HgBr₂ (space group P3̄m1), holes by HSE06 with spin–orbit coupling -> Seebeck coefficient at 900 K (doping 1e+18 per cm³) 832 μV/K, Seebeck coefficient at 900 K (doping 1e+19 per cm³) 634 μV/K, Seebeck coefficient at 900 K (doping 1e+20 per cm³) 437 μV/K, Seebeck coefficient at 900 K (doping 1e+21 per cm³) 250 μV/K
zircon-type HfSiO₄ by a photodiode's simulation (drift-diffusion, with HSE06's gap and AMSET on r2SCAN's bands) -> bandwidth-efficiency product 0.00 GHz, quantum efficiency at 248 nm 0.00 %
AuSn (space group P2/m) by PBEsol -> density of states within about 0.4 eV of the Fermi level 0.401 states/eV per atom
srebrodolskite (Ca₂Fe₂O₅) by vdW-DF2 -> spin moment of Fe 3.48 μB [lab value: ordered moment = 4.5 μB (for Fe, 4.2 K)]
Au₅GaAl (space group Imma) by r2SCAN -> quadrupole coupling size (Al) 2.61 MHz, highest NQR line (Al) 0.746 MHz
CaTaO₂N (space group Pmc2₁) by r2SCAN -> highest phonon frequency 1009 cm-1, highest longitudinal phonon frequency at gamma 1009 cm-1, mean phonon frequency 344 cm-1, Debye temperature of the mean phonon frequency 661 K, widest phonon gap 0 cm-1, zero point energy 64.0 meV/atom
ZrAgAl (space group P6̄m2), uniaxial [0001] strain of -0.75% by SOGGA -> density of states within about 0.2 eV of the Fermi level 0.719 states/eV per atom, mean Fermi velocity 3.527 10⁵ m/s, energy relative to the unstrained cell 0.383 meV/atom, uniaxial stress, positive in tension -0.493 GPa
Sc₂MoO₆ (space group P4₂/mnm) by r2SCAN -> nearest neighbours (Mo–O) 1.91 Å, nearest neighbours (Sc–O) 2.09 Å
RbTl₄Br₂Cl₃ (space group Immm) by r2SCAN+rVV10 -> energy of formation -1.29 eV per atom
CuGa₂AsS₂ (space group I4̄m2), +2% uniaxial deformation along [100], cell otherwise fixed by PBEsol -> lowest optical phonon at the zone centre (negative if imaginary) 69.81 cm⁻¹
Cu₂CdSiSe₄ (space group I4̄2m) by r2SCAN -> band centre from the valence band top (filled shells, Se 4p) -3.72 eV
stannite-type Cu₂MgSnS₄, antisite copper on the magnesium sublattice, growth conditions most conducive to defect formation by r2SCAN with HSE06 band edges -> formation energy with Fermi level at valence band top (charge -1) 0.94 eV